Bi1 F1 Mg1 O2 [P2_1/m, monoclinic] / r²SCAN / B/G ratio: 1.62 / longitudinal elastic wave velocity (vl): 3.65 km/s / transverse acoustic velocity: 2.12 km/s / average elastic wave velocity vm: 2.36 km/s / θD: 286 K / minimum phonon thermal conductivity: 0.73 W m-1 K-1